| crystal | symmetry | case | method | peak thermoelectric power factor per relaxation time at 300 K [×10¹⁰ W/(m K² s)] | peak thermoelectric power factor per relaxation time at 600 K [×10¹⁰ W/(m K² s)] | peak thermoelectric power factor per relaxation time at 900 K [×10¹⁰ W/(m K² s)] |
|---|---|---|---|---|---|---|
| KSbO2 | C2/c | holes | HSE06 with spin–orbit coupling | 15 | 30 | 40 |
| YMgGa | P-62m | electrons | HSE06 with spin–orbit coupling | 3.3 | 12 | 20 |